| formula | space group | functional | result |
|---|---|---|---|
| Rb5PuO6 | C2/m | r²SCAN shifted to the HSE06 gap | static refractive index n(0) 1.86; ε_inf 3.47; index of refraction n for 589 nm light 1.93; static electronic birefringence 0.019; birefringence at 589 nm 0.023; ν_d 14 |
| YBiCo2Se5 | P21/m | r²SCAN+U+rVV10 | volume per atom 25 Å3/atom |
| Tl2Ba2Ca3Cu4O12 | I4/mmm | r2SCAN | N(E_F) with SOC 0.09 per eV per atom |
| Ca8NiAu2 | C2/m | r2SCAN | interband contribution to ε_2 at 3 eV 2.8; interband contribution to ε_2 at 5 eV 2.8 |